DFT results

1. monoclinic Ta2CoSi2 [C2/m]: r²SCAN+rVV10 shear modulus 131 GPa, Young's modulus 331 GPa
2. hexagonal Hf6AgAs2 [P-62m]: r2SCAN interband ε2 (0.5 eV) 36, interband ε2 (0.75 eV) 22, interband ε2 (1 eV) 21, interband ε2 (1.25 eV) 27, interband ε2 (1.5 eV) 29, interband ε2 (2 eV) 21
3. rhombohedral LuWC2 [R-3m]: r2SCAN density 13.43 g/cm³, cohesive energy 7.26 eV/atom, states at Fermi level 0.40 per eV per atom
4. cubic In2O3, V_In: r2SCAN (remark: the host may rearrange around v_In(+1)) transition level above valence band (+1/0) 0.29 eV
5. cubic Sc2O3 [Ia-3], (H_i–Zr_Sc) defect complex: PBE0 transition level above valence band (+2/0) 3.83 eV, transition level above valence band (0/-2) 5.87 eV
6. rhombohedral As2Se3 [R-3m], hole carriers: r²SCAN + spin-orbit coupling (remark: The undoped crystal's own electrons and holes change the coefficient by 10 μV/K or more up to 10¹⁸ per cm³ at 600 K and up to 10¹⁹ at 900 K, and the second set's often at heavier doping and lower temperature too. Those values, of which some even have their sign reversed, hang on the gap, and on giving electrons and holes the same relaxation time. r2SCAN usually makes a gap too narrow. HSE06 gives these bands a gap of 0.74 eV) Seebeck coefficient at 300 K (doping 1e+18 per cm³) 559 μV/K, Seebeck coefficient at 300 K (doping 1e+19 per cm³) 362 μV/K, Seebeck coefficient at 300 K (doping 1e+20 per cm³) 178 μV/K, Seebeck coefficient at 300 K (doping 1e+21 per cm³) 55 μV/K
7. hexagonal MoSe2 [P-6m2]: r²SCAN+rVV10 energy above hull 8 meV/atom, cohesive energy 4.55 eV/atom, density 6.61 g/cm³ [lab value: MoSe2 (2H, P63/mmc): density 6.9 g/cm³; MoSe2 (P63/mmc): cohesive energy 4.55 eV per atom (heats of formation)]
8. trigonal ordered Cd0.5Zn0.5Se [P3m1], free carriers (electrons): r²SCAN + spin-orbit coupling Seebeck coefficient at 300 K (doping 1e+18 per cm³) -221 μV/K, Seebeck coefficient at 300 K (doping 1e+19 per cm³) -76 μV/K
9. hexagonal Mg5Ir2 [P63/mmc]: r2SCAN resistivity times mean free path along worst axis 32.7 ×10⁻¹⁶ Ω m²
10. PdPt2Sb2 [R-3m], -2% uniaxial strain along [1-100]: r²SCAN-L density of states within about 0.2 eV of the Fermi level 0.380 states/eV per atom
11. orthorhombic CuInSn2Se5 [Cmc21]: r²SCAN+rVV10 electrons per atom (filled shells, Cu 3d) 9.6, band centre from the Fermi level (filled shells, Cu 3d) -2.26 eV, electrons per atom (filled shells, In 5s) 1.1, band centre from the Fermi level (filled shells, In 5s) -5.80 eV, electrons per atom (filled shells, In 5p) 1.6, electrons per atom (filled shells, Sn 5s) 1.7
12. Cu(111) [Fm-3m] on top of SrSn(010) [Cmcm]: r²SCAN+rVV10 work of separation 1.52 J/m², shortest distance across 2.67 Å, contact potential 2.78 eV
13. orthorhombic Rb2AuCl [Cmcm]: PET-MAD-S 1.6 (machine-learned potential) formation energy -1.25 eV per atom
14. monoclinic ordered SiSe1.5S0.5 [Cm]: r²SCAN+rVV10 field gradient Vzz (Si) 0.29 ×10²¹ V/m², field gradient's asymmetry (Si) 0.85, field gradient Vzz (S) -12.8 ×10²¹ V/m², field gradient's asymmetry (S) 0.68, quadrupole coupling size (S) 21.4 MHz, highest NQR line (S) 11.5 MHz
15. CsPbBr3 [I4/mcm]: r2SCAN formation energy -1.61 eV per atom
16. Fe2CoMn3 [P2/m], -0.5% biaxial strain in the (010) plane: HSE06 net magnetic moment 0.00 μB per atom